{"compound": "CrBiO4Cl", "space_group": "C2/m", "method": "DFT-r2SCAN", "m_e* at 9° from a [m_0]": 2.2, "electron effective mass along [010] [m_0]": 3.0, "conduction-band effective mass at 9° from the normal to the (001) plane [m_0]": 18}
{"compound": "InTi2Br8", "space_group": "C2/m", "method": "r2SCAN+U+rVV10", "conduction-band effective mass at 21° from [10−1] [m_0]": 1.5, "electron effective mass along [010] [m_0]": 3.2, "conduction-band effective mass at 18° from [101] [m_0]": 15}
{"compound": "SnRb2H4", "space_group": "P2_1/m", "method": "DFT-r2SCAN", "m_e* at 5° from a [m_0]": 0.43, "electron effective mass along [010] [m_0]": 2.0, "conduction-band effective mass at 5° from the normal to the (001) plane [m_0]": 4.5}
{"compound": "VFe2Se3", "space_group": "P2_1/m", "method": "r2SCAN+rVV10", "electron effective mass along [010] [m_0]": 4.1, "effective electron mass in the c direction [m_0]": 9.5}
{"compound": "TlBSe4", "space_group": "C2/c", "method": "r2SCAN+rVV10", "conduction-band effective mass at 10° from the normal to the (001) plane [m_0]": 0.25, "m_e* at 10° from a [m_0]": 1.8, "electron effective mass along [010] [m_0]": 4.1}
{"compound": "MnYO3", "space_group": "P2_1/c", "method": "r2SCAN+U", "electron effective mass in a direction tilted 4 degrees from the c axis [m_0]": 1.1, "conduction-band effective mass 4° off the bc-plane normal [m_0]": 3.7, "electron effective mass along [010] [m_0]": 5.2}
{"compound": "AcLiTeO5", "space_group": "C2/c", "method": "DFT-r2SCAN", "m_e* at 14° from a [m_0]": 0.47, "electron effective mass along [010] [m_0]": 0.62, "conduction-band effective mass at 14° from the normal to the (001) plane [m_0]": 0.72}
{"compound": "Cu17Ca7O24", "space_group": "Pm", "method": "DFT-r2SCAN", "conduction-band effective mass at 6° from the normal to the (001) plane [m_0]": 2.1, "electron effective mass along [010] [m_0]": 2.5, "m_e* at 6° from a [m_0]": 8.0}
{"compound": "ZrSr2Se4", "space_group": "Pbam", "method": "r2SCAN+rVV10", "effective electron mass in the c direction [m_0]": 0.30, "electron effective mass m_e* along the a direction [m_0]": 2.2, "electron effective mass along [010] [m_0]": 7.0}
{"compound": "KNa2TlCl6", "space_group": "R3", "method": "r2SCAN+rVV10", "effective mass of conduction electrons within the a–b plane [m_0]": 1.6, "effective electron mass in the c direction [m_0]": 1.8}
{"compound": "Ti2FePtSb2", "space_group": "I-42d", "method": "DFT-r2SCAN", "effective mass of conduction electrons within the a–b plane [m_0]": 0.78, "effective electron mass in the c direction [m_0]": 0.83}
{"compound": "InCdIO6", "space_group": "P-31c", "method": "DFT-r2SCAN", "effective mass of conduction electrons within the a–b plane [m_0]": 0.28, "effective electron mass in the c direction [m_0]": 0.31}
{"compound": "ordered Rb0.5K0.5CoBr4", "space_group": "P1", "method": "r2SCAN+U+rVV10", "m_e* at 8° from b [m_0]": 12, "electron effective mass in a direction tilted 12 degrees from the c axis [m_0]": 45}
{"compound": "CuAlO(AsO4)", "space_group": "P21/c", "method": "DFT-r2SCAN", "electron effective mass along [010] [m_0]": 22, "electron effective mass perpendicular to the ab plane [m_0]": 26, "electron effective mass m_e* along the a direction [m_0]": 37}
{"compound": "NpRbI2Br6", "space_group": "P-1", "method": "r2SCAN+rVV10", "electron effective mass in a direction tilted 10 degrees from the c axis [m_0]": 4.3, "m_e* at 15° from b [m_0]": 14, "conduction-band effective mass 11° off the bc-plane normal [m_0]": 43}
{"compound": "La2BaS4", "space_group": "I-42d", "method": "r2SCAN+rVV10", "effective mass of conduction electrons within the a–b plane [m_0]": 0.68, "effective electron mass in the c direction [m_0]": 0.96}
{"compound": "SrRh2O6", "space_group": "P-31m", "method": "DFT-r2SCAN", "effective mass of conduction electrons within the a–b plane [m_0]": 3.1, "effective electron mass in the c direction [m_0]": 2.8}
{"compound": "C16H18OS", "space_group": "P-1", "method": "r2SCAN+rVV10", "m_e* at 16° from a [m_0]": 1.1, "conduction-band effective mass at 5° from [1−11] [m_0]": 2.9, "m_e* at 26° from b [m_0]": 34}
{"compound": "Al2Tl2Sb2O7", "space_group": "P-3m1", "method": "DFT-r2SCAN", "effective mass of conduction electrons within the a–b plane [m_0]": 0.53, "effective electron mass in the c direction [m_0]": 0.67}
{"compound": "K2NiF4-type NiRb2F4", "method": "r2SCAN+U", "effective mass of conduction electrons within the a–b plane [m_0]": 3.6}
{"compound": "C14H17BF2N4", "space_group": "P-1", "method": "r2SCAN+rVV10", "m_e* at 11° from b [m_0]": 3.8, "m_e* at 18° from a [m_0]": 6.6, "conduction-band effective mass at 12° from [111] [m_0]": 18}
{"compound": "Mo3ScZnO8", "space_group": "Cc", "method": "r2SCAN+U", "electron effective mass m_e* along the a direction [m_0]": 1.4}
{"compound": "OsAg2BaBr8", "space_group": "P-1", "method": "r2SCAN+rVV10", "conduction-band effective mass at 10° from [110] [m_0]": 5.2, "conduction-band effective mass at 6° from [1−10] [m_0]": 8.6, "conduction-band effective mass at 4° from the normal to the (001) plane [m_0]": 31}
{"compound": "C12H14I2N2", "space_group": "P2_1/c", "method": "r2SCAN+rVV10", "electron effective mass m_e* along the a direction [m_0]": 4.5, "electron effective mass along [010] [m_0]": 8.1}